Crystal; Symmetry; Functional; Result
Ca2Ni2Ga3; C2/m, No. 12; r2SCAN; "absorption of a small sphere in water (400 to 700 nm) 20 μm²/μm³; absorption of a small sphere in water (700 to 1350 nm) 7.1 μm²/μm³"
Li3TcO4; Pmmn, No. 59; r2SCAN; net moment 0.0 μB/atom
Sc5IrPd4; P4/mmm, No. 123; r2SCAN; "plasma frequency 5.31 eV; rms Fermi velocity 5.85 ×10⁵ m/s; resistivity times mean free path 10.7 ×10⁻¹⁶ Ω m²; lowest plasma frequency 4.61 eV; highest plasma frequency 5.63 eV; resistivity times mean free path along best axis 9.60 ×10⁻¹⁶ Ω m²"
CaFeSiO5; C2/c; r2SCAN+U; mean electron mass 1.70 m_e
K4Ho3BiTe8; R-3m, No. 166; r2SCAN+rVV10; volume 35 Å³/atom
GaInS2; R-3m, No. 166; MACE-MPA-0 (machine-learned potential); lowest optical phonon at the zone centre (negative if imaginary) -62.87 cm⁻¹
ZrZn2; P6_3/mmc, No. 194; r2SCAN; "mean Bader charge (Zr) 1.44 e; mean Bader charge (Zn) -0.72 e"
C16H12B2Mn2O6; P2_1/c, No. 14; r2SCAN+rVV10; calculated band gap 3.4 eV